First-principles data

orthorhombic Ti4LiCu [Cmmm] by HSE06 -> unit cell volume 190.1 Å³, number of atoms in the cell 12, volume per atom 15.84 Å³
rhombohedral Cs2CdSe2O6 [R-3m] by LDA -> volume of the conventional unit cell (hexagonal axes, 33 atoms) 586.9 Å³
monoclinic CdZn3SeSTe2 [Cm] by Stillinger-Weber (force field) -> volume of the unit cell 416.8 Å³, number of formula units Z 2, volume per atom 26.05 Å³
CoSe [R3m] by r2SCAN -> volume of the conventional unit cell (hexagonal axes, 18 atoms) 285.3 Å³, volume per atom 15.85 Å³
cubic ZrTiCo2 [Fm-3m] by r2SCAN -> conventional cell volume 239.6 Å³, number of atoms in the cell 16
monoclinic NaSnBr3 [Cc] by r2SCAN+rVV10 -> unit cell volume (20 atoms) 650.2 Å³
orthorhombic PdNiGeSi [Pmn2_1] by PET-OMat-S (machine-learned potential) -> cell volume (8 atoms) 115.3 Å³
cubic LuAu2In [Fm-3m] by r2SCAN -> conventional cell volume 323.3 Å³, number of formula units Z 4
YLa [P-3m1] by PET-OMAD-S (machine-learned potential) -> cell volume V (4 atoms) 130.6 Å³, volume per atom 32.65 Å³
Bi4Te3S3 [Pmn21] by rev-vdW-DF2 -> volume of the conventional unit cell 624.3 Å³, number of formula units Z 2
β-AuSe [C2/m] by rev-vdW-DF2 -> unit-cell volume 186.5 Å³, number of formula units Z 4
Na2YInSe4 [P2/m] by r2SCAN -> unit cell volume 198.9 Å³, number of atoms in the cell 8
Rb9V2P4F5 [Cmme] by r2SCAN -> cell volume V (Z = 4) 2268 Å³
tetragonal Rb2ScTa2O8 [P4/mmm] by MACE-MPA-0 (machine-learned potential) -> conventional cell volume 214.8 Å³, number of atoms in the cell 13
tetragonal Mg2CrTl5B2 [P4/mbm] by PBE -> cell volume 452.4 Å³, number of formula units Z 2
α-BiTaO4 by PBEsol -> unit cell volume 330.7 Å³, number of atoms in the cell 24
RbNaLiH3 [Imm2] by r2SCAN+D3(BJ) -> unit cell volume (12 atoms) 184.2 Å³, volume per atom 15.35 Å³
rhombohedral ScNiO3 [R3c] by PBEsol -> unit cell volume (hexagonal axes, 30 atoms) 299.5 Å³
MgZr2Cu [P4mm] by r2SCAN -> cell volume V (Z = 1) 79.72 Å³
monoclinic Pb2CdTeO6 [P2_1/c] by r2SCAN -> unit-cell volume (20 atoms) 283.2 Å³, volume per atom 14.16 Å³
hexagonal Cs2AuCdSb [P6_3/mmc] by r2SCAN -> unit cell volume (10 atoms) 431.1 Å³, volume per atom 43.11 Å³
Ni2B [I4/mcm] by PET-MAD-S 1.6 (machine-learned potential) -> unit cell volume 102.7 Å³, number of formula units Z 4, volume per atom 8.555 Å³
triclinic Cu4AlGa3O8 [P1] by r2SCAN -> volume of the unit cell (16 atoms) 185.9 Å³
trigonal Mo4S4Se3Te [P3m1] by PET-OMAD-S+D3(BJ) (machine-learned potential) -> unit cell volume 214.9 Å³, number of formula units Z 1, volume per atom 17.91 Å³